First-principles data

1. Pd3SbP [P21/c, no. 14]: DFT-r2SCAN principal EFG component Vzz at the Sb site -6.27 ×10²¹ V/m², antimony electric field gradient (EFG) asymmetry parameter 0.43, magnitude of CQ(Sb) 82.4 MHz, frequency of the uppermost Sb NQR line 23.9 MHz, principal EFG component Vzz at the P site 4.23 ×10²¹ V/m², phosphorus electric field gradient (EFG) asymmetry parameter 0.47
2. ZrN(100)/BaGeF6(10-10): r²SCAN+rVV10 (remark: this method failed a lab check: work of separation) work of separation 1.70 J m⁻²
3. GaPoBr [Pnnm, no. 58]: r²SCAN+rVV10 cell volume per atom 32.0 Å^3/atom
4. fluorite-type cobalt disilicide, vacancy-assisted diffusion of substitutional vanadium on Co sites: DFT-r2SCAN (remark: The search reached its limit of time before it had tried every likely hop, so a lower path is likelier than usual) 3D migration barrier 2.83 eV, max. ETS over solute jumps 2.41 eV
5. Be2SnSiAs4 [I-4], C on As's site: r²SCAN with HSE06 band edges (0/−) CTL above the VBM 0.03 eV, (0/−) CTL below the CBM 1.28 eV
6. Ac4IrBr5 (actinium iridium bromide) [Immm, no. 71]: r²SCAN+rVV10 PDOS(EF) of actinium 6d orbitals per eV per atom of Ac 0.70, PDOS(EF) of actinium 5f orbitals per eV per atom of Ac 0.053, PDOS(EF) of iridium 5d orbitals per eV per atom of Ir 0.095, PDOS(EF) of bromine 4p orbitals per eV per atom of Br 0.050
7. Li2PdO2 (lithium palladium oxide) [Immm, no. 71], N substituting for O (N_O): DFT-HSE06 (+/0) CTL above the VBM 0.03 eV, (+/0) CTL below the CBM 3.17 eV, (0/−) CTL above the VBM 2.08 eV, (0/−) CTL below the CBM 1.11 eV
8. gallium vanadate [Cmcm, no. 63], electrons: HSE06 with spin–orbit coupling thermopower S with 1e+18 carriers/cm³ at 900 K -879 μV K⁻¹, thermopower S with 1e+19 carriers/cm³ at 900 K -680 μV K⁻¹, thermopower S with 1e+20 carriers/cm³ at 900 K -482 μV K⁻¹, thermopower S with 1e+21 carriers/cm³ at 900 K -284 μV K⁻¹
9. SO3 [P21/c], (10-1) surface, ending in O over S: r²SCAN+rVV10 γ_surf 0.14 J m⁻²
10. Pd11In5 [P2/m]: DFT-r2SCAN mean net atomic charge of Pd from Bader analysis -0.35 e, mean net atomic charge of In from Bader analysis 0.77 e
11. SmRhGe (samarium rhodium germanide) [Pnma, no. 62]: DFT-r2SCAN plasma frequency along the a axis 2.7 eV, plasma frequency along the b axis 3.4 eV, ωp (E ∥ c) 2.9 eV
12. GST124 [R3m, no. 160]: r²SCAN+rVV10 energy barrier for interlayer sliding 2.80 meV Å⁻², interlayer slip barrier (harder-to-shear interface if there are two) 2.80 meV Å⁻²